Within r2SCAN+rVV10, the Na (100)/Yb (100) interface is found to have a work of separation of 0.590 J/m2 and a minimum interfacial distance of 3.64 angstrom.
the Cu3Ge (001)/KNdS2 (0001) interface was studied in r2SCAN+rVV10 (remark: this method failed a lab check: work of separation), where its work of separation equals 0.33 J/m2.
TiN(001) on CoSi(110) (FeSi structure) was studied in r2SCAN+rVV10, where its work of separation equals 1.62 J/m2, its Wad (capped at 2γ_metal) equals 1.62 J/m2, its Young's contact angle equals 95 degrees and its interface spacing equals 1.79 angstrom.
the Nb2AlC (0001)/AlGaN2 (100) [wurtzite (11-20)] interface was studied in r2SCAN+rVV10 (remark: this method failed a lab check: work of separation), where its work of separation equals 3.31 J/m2.